First-principles data

With DFT (r2SCAN), we obtain for NbZr₄Te₄ (I4/m) a conventional cell volume (18 atoms) of 448.0 Å³.
With DFT-PBEsol, we obtain for Ta₂ZnCaN₂O₄ (I4̄2m) a conventional cell volume (Z = 2) of 233.4 Å³.
With DFT (LDA), we obtain for InAlN₂ (P3m1) a conventional cell volume of 50.13 Å³ and a number of formula units Z of 1.
With DFT (r2SCAN), we obtain for ZnCs₂F₄ (I4/mmm) a conventional cell volume of 264.0 Å³ and a number of formula units Z of 2.
Calculations on AlScN₂ (R3̄m) with PET-OMat-S+D3(BJ) (machine-learned potential) yield a conventional cell volume (hexagonal axes) of 233.3 Å³ and a number of formula units Z of 6.
With DFT-PBEsol, we obtain for Al₆Pt₂NiRu₃ (Cmmm) a conventional cell volume of 318.6 Å³ and a number of atoms in the cell of 24.
With GFN1-xTB (tight binding), we obtain for InGa4ScN6 (Cm) a conventional cell volume of 302.5 Å³ and a number of atoms in the cell of 24.
With DFT-PBEsol, we obtain for Ga₃Ba₃Ge₂SbO₁₄ (P321) a conventional cell volume (23 atoms) of 332.9 Å³.
With DFT (r2SCAN), we obtain for Cs₂LiFeC₆N₆ (Fm3̄m) a conventional cell volume of 1167 Å³ and a number of atoms in the cell of 64.
With SevenNet-0 (machine-learned potential), we obtain for CeNF (R-3m) a conventional cell volume (hexagonal axes, 18 atoms) of 264.3 Å³.
With BEEF-vdW, we obtain for YLaInSn (F-43m) a conventional cell volume (Z = 4) of 468.3 Å³.
Calculations on FeMg₂LiO₄ (I4/mmm) with r²SCAN+U yield a conventional cell volume (16 atoms) of 145.3 Å³.